{"formula": "GdBiBr6", "sg": "C2", "xc": "r2SCAN+rVV10", "unit cell volume [Å³]": 563.8, "number of formula units Z": 2}